First-principles data

r²SCAN+U predicts that a Fe2MoO6(131) slab in Pbcn, No. 60 (remark: perhaps lowered by a distortion) has a surface energy of 0.81 J/m². r2SCAN predicts that BHO4Zn2 in P21, No. 4 (300 K) has a median speed (heat carriers) of 2.7 km/s. DD-RSH-CAM predicts that a selenium-for-phosphorus substitution (Se_P) in Al2Ca5P6 in Pbam, No. 55 (Wyck. 4h, x/a = 0.16, y/b = 0.1, z/c = 0.5) (remark: further charges may be stable) has a transition level above valence band (+1/-1) of 0.93 eV and a transition level below conduction band (+1/-1) of 0.36 eV. optB88-vdW predicts that NbSn2Te8Ti in P3m1, No. 156 has a density of states within about 0.4 eV of the Fermi level of 0.664 states/eV per atom. r2SCAN predicts that F8Pd2Y in C2/m, No. 12 has a net magnetic moment of 0.00 μB per atom. GW (G₀W₀@r²SCAN) predicts that AlSiP in P3m1 has a theoretical band gap of 1.80 eV. r²SCAN with HSE06 band edges predicts that the hydrogen interstitial (H_i) in CaCuSb in P63/mmc, No. 194 (under the most favorable growth conditions for the defect) has a formation energy with Fermi level in mid gap of 0.56 eV. r²SCAN+U predicts that CoIrO6Sr2 in P-1, No. 2 has an energy above hull of 0.0 meV/atom, a density of 7.05 g/cm³ and a formation energy with spin-orbit coupling of -2.041 eV/atom. r²SCAN+U and HSE06 gives FeO6RhSr in P312, No. 149 an elastic constant (C11) of 213 GPa, an elastic constant (C12) of 106 GPa, an elastic constant (C13) of 61.2 GPa, an elastic constant (C33) of 113 GPa, an elastic constant (C44) of 40.0 GPa and an elastic constant (C15) of -17.5 GPa. r²SCAN+rVV10 shifted to the HSE06 gap gives Cl2FKSn in P21/m, No. 11 an onset of direct absorption at 1 per μm of 4.27 eV, a theoretical onset above band gap of 0.31 eV, an onset of direct absorption at 10 per μm of 4.62 eV, a direct absorption at 589 nm of 0.00 per μm and an efficiency of an ideal solar cell 0.5 μm thick by direct absorption of 0.0 %. r2SCAN gives Ba3Hf2O9Y in P-3m1, No. 164 a field gradient Vzz (Y) of -1.32 ×10²¹ V/m², a field gradient's asymmetry (Y) of 0.00, a field gradient Vzz (Hf) of 1.22 ×10²¹ V/m², a field gradient's asymmetry (Hf) of 0.00, a quadrupole coupling size (Hf) of 99.3 MHz and a highest NQR line (Hf) of 21.3 MHz. r²SCAN+rVV10 predicts that a CoAl (110)/FeB-type TiSi (001) stack has a work of separation of 3.30 J/m², a work of adhesion (at most twice the metal's surface energy) of 3.30 J/m², a contact angle of 76 degrees and a spacing of 1.81 Å. HSE06 with spin–orbit coupling predicts that mobile electrons in eitelite C2MgNa2O6 has a Seebeck coefficient at 600 K (doping 1e+18 per cm³) of -605 μV/K, a Seebeck coefficient at 600 K (doping 1e+19 per cm³) of -407 μV/K, a Seebeck coefficient at 600 K (doping 1e+20 per cm³) of -217 μV/K and a Seebeck coefficient at 600 K (doping 1e+21 per cm³) of -73 μV/K. r²SCAN+D3(BJ) gives PdPt2Se3Te3 in P31m, No. 157 a theoretical band gap of 0.00 eV. r2SCAN predicts that copper niobate (CuNb2O6) in P-1, No. 2 has a distance to the next valence band of its spin of 0.22 eV. LDA gives C2Mo2N3Ti3 in R3m, No. 160 (under 16 GPa pressure) (remark: doubtful: the average over energy may be far from the value at the Fermi level itself, and can even change the other way) a density of states within about 0.2 eV of the Fermi level of 0.417 states/eV per atom.